Computed values

| compound | symmetry | functional | remark | result |
|---|---|---|---|---|
| CuSi2P3 | Imm2 | DFT (PBE) | - | total magnetic moment 0.00 μB/formula unit |
| CaCrN2 | I-42d | r2SCAN meta-GGA | - | total spin moment per formula unit 2.0 μB |
| wolframite-type GaTaO4 | - | r2SCAN meta-GGA | - | net magnetic moment per formula unit 0.00 μB |
| GdRh2Si2 | I4/mmm | BEEF-vdW | in its own antiferromagnetic order | total spin moment per formula unit 0.00 μB |
| rocksalt ScC | Fm-3m | DFT (PBE) | - | total magnetic moment 0.00 μB/formula unit |
| InGeO3 | C2/m | r2SCAN meta-GGA | - | magnetic moment 0.00 μB per formula unit |
| Mn2Pd5Sn | Pbam | r2SCAN meta-GGA | - | net moment 0.00 μB/formula unit |
| BaGe2 | P6/mmm | r2SCAN meta-GGA | - | magnetic moment 0.00 μB per formula unit |
| Zn3Sb2O8 | P21/c | r2SCAN+rVV10 | - | total spin moment 0.00 μB/formula unit |
| TiAl3O6 | R3 | r2SCAN meta-GGA | another spin order may be lower | net moment 1.0 μB/formula unit |
| SbFeO2F2 | C2/c | SCAN | - | total magnetic moment 0.00 μB per formula unit |
| CaTiH5 | Imma | DFT-LDA | - | net moment per formula unit 0.00 μB |
| Mn2PdAu | Fm-3m | r2SCAN+rVV10 | not the ground state | magnetic moment per formula unit 8.89 μB |
| VSn3 | I4/mmm | DFT-LDA | another spin order may be lower | magnetic moment 2.77 μB per formula unit |
| Cu3SiS4 | Pmn21 | r2SCAN meta-GGA | - | total magnetic moment per formula unit 0.00 μB |
| Fe3GaGe2 | P6/mmm | r2SCAN meta-GGA | - | net moment 0.00 μB/formula unit |
| LiBa2AgH6 | P4/mmm | HSE06 hybrid DFT | - | magnetic moment per formula unit 0.00 μB |
| ZrTe3 | P-3m1 | r2SCAN+rVV10 | - | total spin moment 0.00 μB/formula unit |
| Ca4SnAs4 | P-421c | r2SCAN+rVV10 | - | magnetic moment 0.00 μB per formula unit |
| SnP2Se6 | Fdd2 | r2SCAN+rVV10 | - | magnetic moment 0.00 μB/formula unit |
| Pt3Se2S4 | P3m1 | r2SCAN+rVV10 | - | net magnetic moment 0.00 μB per formula unit |
| NbCrB3 | Cmcm | r2SCAN meta-GGA | - | magnetic moment 0.00 μB per formula unit |
| SbAsO4 | P21/c | HSE06 hybrid DFT | - | net magnetic moment per formula unit 0.00 μB |
| Fr2CrF5 | P4/mmm | r2SCAN+U | - | net moment 0.00 μB per formula unit |
| Sr7LaCu4(CO4)(AsO4)7 | Pm | r2SCAN+U | - | magnetic moment per formula unit 0.00 μB |
| Ba3TaNbCrO9 | P3m1 | HSE06 hybrid DFT | another spin order may be lower | magnetic moment 2.00 μB per formula unit |
| Ag15Cd8GaGe8S32 | P1 | r2SCANh | - | magnetic moment 0.00 μB per formula unit |
| Sr3Mg7Sn4 | C2/m | r2SCAN+rVV10 | - | total spin moment per formula unit 0.00 μB |
| CrCu3Si8P12 | P1 | r2SCAN meta-GGA | - | magnetic moment per formula unit 0.00 μB |
| Y2AlSi | Amm2 | r2SCAN meta-GGA | - | total spin moment per formula unit 0.00 μB |
| Li2NiSi2 | P-3m1 | r2SCAN meta-GGA | - | net magnetic moment per formula unit 0.00 μB |
| TaV3Te8 | R-3m | HSE06+D3(BJ) | - | magnetic moment per formula unit 5.69 μB |